Simulation summary

- ordered Hf0.5Zr0.5O2 [#7], complex formed by Ti replacing Hf and Mg replacing Hf, modeled as an ordered alloy: r2SCAN (remark: the host may rearrange around Mg_Hf(0)) Eb ((Mg_Hf-Ti_Hf)^{0} formed from Mg_Hf^{0} + Ti_Hf^{0}, isolated defects minus complex) 0.39 eV
- bixbyite indium oxide [#206], complex formed by an interstitial F atom and Mo replacing In: r2SCAN (remark: Mo_In–F_i(+2) is lower with its parts further apart; F_i can rearrange into a lower defect) Eb ((Mo_In-F_i)^{2+} formed from Mo_In^{3+} + F_i^{-}, isolated defects minus complex) 1.24 eV
- beta-gallium oxide [#12], complex formed by Li replacing Ga and Ca replacing Ga: PBE0 (remark: the host may rearrange around Ca_Ga–Li_Ga(+1)) Eb ((Ca_Ga-Li_Ga)^{+} formed from Ca_Ga^{0} + Li_Ga^{+}, isolated defects minus complex) 1.58 eV
- wurtzite zinc oxide [#186], complex formed by Li replacing Zn and Cu replacing Zn: HSE06 (remark: Li_Zn probably holds its hole too weakly here) Eb ((Cu_Zn-Li_Zn)^{0} formed from Cu_Zn^{+} + Li_Zn^{-}, isolated defects minus complex) 0.57 eV, Eb ((Cu_Zn-Li_Zn)^{-} formed from Cu_Zn^{0} + Li_Zn^{-}, isolated defects minus complex) 0.07 eV
- monoclinic ZrO2 [P21/c], C on O's site next to Ti on Zr's site: PBE0 (remark: the host may rearrange around C_O–Ti_Zr(+6); C_O–Ti_Zr(+6) may not be converged; C_O(+6) may not be converged) Eb ((C_O-Ti_Zr)^{6+} formed from C_O^{6+} + Ti_Zr^{0}, isolated defects minus complex) 0.75 eV
- hexagonal lanthanum oxide [#164], complex formed by Hf replacing La and Al replacing La: HSE06 (remark: the host may rearrange around Al_La–Hf_La(+2)) Eb ((Al_La-Hf_La)^{2+} formed from Al_La^{+} + Hf_La^{+}, isolated defects minus complex) 0.10 eV
- 4H-silicon carbide, complex formed by the C self-interstitial and Mg replacing Si: r2SCAN (remark: Mg_Si–C_i can rearrange into a lower defect) Eb ((Mg_Si-C_i)^{+} formed from Mg_Si^{-} + C_i^{2+}, isolated defects minus complex) 2.13 eV, Eb ((Mg_Si-C_i)^{0} formed from Mg_Si^{-} + C_i^{+}, isolated defects minus complex) 2.46 eV, Eb ((Mg_Si-C_i)^{-} formed from Mg_Si^{2-} + C_i^{+}, isolated defects minus complex) 1.82 eV, Eb ((Mg_Si-C_i)^{2-} formed from Mg_Si^{2-} + C_i^{0}, isolated defects minus complex) 0.84 eV
- θ-Al2O3 [C2/m], Mg on Al's site next to a vacancy of Al: PBE0 (remark: Mg_Al–v_Al(-3) may not be converged; Mg_Al–v_Al can rearrange into a lower defect) Eb ((Mg_Al-Va_Al)^{3-} formed from Mg_Al^{-} + Va_Al^{2-}, isolated defects minus complex) -0.54 eV
- IGZO (InGaZnO4) [#10], complex formed by a vacant Zn site and Sn replacing In, modeled as an ordered alloy: HSE06 (remark: Sn_In–v_Zn can rearrange into a lower defect; the host may rearrange around v_Zn(0)) Eb (neutral pair from neutral constituents, isolated defects minus complex) 2.19 eV
- rock-salt magnesium oxide, complex formed by Li replacing Mg and F replacing O: PBE0 Eb ((F_O-Li_Mg)^{0} formed from F_O^{+} + Li_Mg^{-}, isolated defects minus complex) 0.77 eV
- 2H-tungsten diselenide, complex formed by an interstitial H atom and a vacant Se site: r2SCAN Eb ((Va_Se-H_i)^{+} formed from Va_Se^{0} + H_i^{+}, isolated defects minus complex) 0.99 eV, Eb ((Va_Se-H_i)^{0} formed from Va_Se^{-} + H_i^{+}, isolated defects minus complex) 1.68 eV, Eb ((Va_Se-H_i)^{-} formed from Va_Se^{-} + H_i^{0}, isolated defects minus complex) 1.85 eV
- silicon-I, complex formed by an interstitial Cr atom and substitutional B: r2SCAN Eb ((B_Si-Cr_i)^{0} formed from B_Si^{-} + Cr_i^{+}, isolated defects minus complex) 0.55 eV
- β-silicon nitride, complex formed by an interstitial O atom and Al replacing Si: r2SCAN (remark: the host may rearrange around Al_Si–O_i(-3); the host may rearrange around O_i(-2)) Eb ((Al_Si-O_i)^{3-} formed from Al_Si^{-} + O_i^{2-}, isolated defects minus complex) -0.59 eV
- rutile GeO2 [P42/mnm], F on O's site next to Si on Ge's site: HSE06 Eb (p-type limit, EF = Ev, isolated defects minus complex) 0.12 eV, Eb (EF = Ev + Eg/2, isolated defects minus complex) 0.12 eV, Eb (n-type limit, EF = Ec, isolated defects minus complex) 0.12 eV, Eb (neutral pair from neutral constituents, isolated defects minus complex) 0.12 eV
- rhombohedral lanthanum aluminate, complex formed by Sr replacing La and Sr replacing La: HSE06 Eb (neutral pair from neutral constituents, isolated defects minus complex) 0.29 eV
- zinc-blende CdTe [F-43m], As on Te's site next to As on Te's site: HSE06 (remark: the host may rearrange around As_Te–As_Te(0)) Eb (neutral pair from neutral constituents, isolated defects minus complex) 0.45 eV
- wurtzite gallium nitride, complex formed by an interstitial H atom and Al replacing Ga: HSE06 Eb ((Al_Ga-H_i)^{+} formed from Al_Ga^{0} + H_i^{+}, isolated defects minus complex) 0.02 eV, Eb ((Al_Ga-H_i)^{-} formed from Al_Ga^{0} + H_i^{-}, isolated defects minus complex) 0.15 eV
- ZB gallium arsenide, complex formed by Te replacing As and antisite As on the Ga sublattice: r2SCAN Eb ((As_Ga-Te_As)^{+} formed from As_Ga^{0} + Te_As^{+}, isolated defects minus complex) 0.38 eV
- zircon (ZrSiO4), complex formed by a vacant O site and Y replacing Zr: HSE06 Eb (p-type limit, EF = Ev, isolated defects minus complex) 0.54 eV, Eb (EF = Ev + Eg/2, isolated defects minus complex) 0.86 eV, Eb (Fermi level at the host's own trapped electron's level, isolated defects minus complex) -0.63 eV, Eb (neutral pair from neutral constituents, isolated defects minus complex) 3.36 eV
- diamond-cubic Ge [Fd-3m], Sn on Ge's site next to interstitial F: r2SCAN Eb ((Sn_Ge-F_i)^{+} formed from Sn_Ge^{0} + F_i^{+}, isolated defects minus complex) 0.02 eV, Eb ((Sn_Ge-F_i)^{-} formed from Sn_Ge^{0} + F_i^{-}, isolated defects minus complex) 0.12 eV
- monoclinic HfO2 [P21/c], Al on Hf's site next to interstitial F: PBE0 (remark: Al_Hf–F_i(0) can rearrange into a lower defect; Al_Hf–F_i can rearrange into a lower defect; the host may rearrange around F_i(0); F_i can rearrange into a lower defect) Eb ((Al_Hf-F_i)^{0} formed from Al_Hf^{0} + F_i^{0}, isolated defects minus complex) 2.13 eV
- h-boron nitride [#194], complex formed by a vacant B site and Mg replacing B: r2SCAN (remark: Mg_B–v_B(-2) may not be converged; Mg_B–v_B can rearrange into a lower defect; v_B can rearrange into a lower defect) Eb ((Mg_B-Va_B)^{2-} formed from Mg_B^{-} + Va_B^{-}, isolated defects minus complex) 1.55 eV
- sinoite (disilicon dinitride oxide), complex formed by antisite N on the O sublattice and F replacing O: r2SCAN (remark: F_O–N_O(-2) has rearranged away from the named sites) Eb ((F_O-N_O)^{2-} formed from F_O^{-} + N_O^{-}, isolated defects minus complex) -0.41 eV
- zinc-blende gallium phosphide [#216], complex formed by Zn replacing Ga and Te replacing P: HSE06 Eb ((Te_P-Zn_Ga)^{0} formed from Te_P^{+} + Zn_Ga^{-}, isolated defects minus complex) 0.55 eV